We ran r2SCAN+U on Mo2O2(PO4)(P2O7) [P-1] and found that its effective hole mass parallel to a is 1.4 m0.